Calculated properties

triclinic LiMg₃InTeSe₄ (P1) by r2SCAN+rVV10 -> magnetic moment 0.00 μB/formula unit
Ni2Fe3Sn(PO4)6 (R3) by r2SCAN meta-GGA -> total spin moment 18.0 μB per formula unit
orthorhombic Cs₈Cu₇Br₁₆ (Immm) by r2SCAN meta-GGA -> net moment m per formula unit 0.00 Bohr magnetons
orthorhombic MnIr₅ (Cmmm) by r2SCAN meta-GGA -> total spin moment 2.1 μB per formula unit
trigonal YAgZn₂Te₄ (P3m1) by r2SCAN+rVV10 -> total spin moment per formula unit 0.00 μB
MoMnB2 (I41md) by WC -> net magnetic moment 1.76 μB per formula unit
tetragonal NaNiTaO₄ (P4₃22) by r2SCAN meta-GGA (remark: another spin order may be lower) -> total magnetic moment 2.00 μB per formula unit
tetragonal FePdSb (P4/nmm) by r2SCAN meta-GGA -> net moment per formula unit 2.90 μB
trigonal Na₂Mg₆(CO₃)₇ (P3̄) by HSE06 hybrid DFT -> magnetic moment per formula unit 0.00 μB
triclinic BiNbO₅ (P1̄) by r2SCAN meta-GGA -> magnetic moment per formula unit 0.00 μB
tetragonal PrCoH (I4₁/amd) by r2SCAN meta-GGA (remark: 4f moments left out) -> magnetic moment per formula unit 1.24 μB
triclinic C₆H₁₆Br₄CuN₂ (P1̄) by r2SCAN+rVV10 -> magnetic moment per formula unit 0.00 μB
tetragonal FeCoO₂ (P4/mmm) by LAK (remark: not the ground state) -> total magnetic moment per formula unit 7.0 μB
AgAl5Se8 (P-42m) by r2SCAN+rVV10 -> net moment per formula unit 0.00 μB
tetragonal K₄WO₅ (I4) by r2SCAN meta-GGA -> magnetic moment per formula unit 0.00 μB
anti-Th3P4-type La₄Sb₃ by r2SCAN+rVV10 -> magnetic moment per formula unit 0.00 μB